First-principles data

| crystal | space group | method | conventional cell volume [Å³] | number of formula units Z |
|---|---|---|---|---|
| Ag2IBr | Imm2, #44 | PBE+D3 | 844.6 | 8 |
| Zr3NbO | Pm-3m | r2SCAN | 90.35 | 1 |